Simulation summary

Crystal, Symmetry, Functional, Result
MnPdF₆, "P2₁/c, monoclinic", r2SCAN+U, volume of the unit cell 208.0 Å³; number of formula units Z 2
sanmartinite (ZnWO₄), -, hybrid DFT (HSE06), unit cell volume 132.6 Å³; number of atoms in the cell 12
cubic VC, -, DFT (r2SCAN), volume of the conventional unit cell 71.59 Å³; number of formula units Z 4
Lu₂CuAl₃, "P3m1, trigonal", HSEsol, unit-cell volume 115.1 Å³; number of formula units Z 1
GaSiAsO₅, "P2₁, monoclinic", r2SCAN+rVV10, conventional cell volume (32 atoms) 418.6 Å³
rhombohedral Sb, R-3m, rVV10, volume of the conventional unit cell (hexagonal axes) 198.8 Å³; number of atoms in the cell 6
Ni2Be2P, P-3m1, DFT (r2SCAN), unit-cell volume 52.90 Å³; number of formula units Z 1
Rb₂AgBr₃Cl, "Amm2, orthorhombic", DFT (r2SCAN), conventional cell volume (14 atoms) 513.3 Å³; volume per atom 36.67 Å³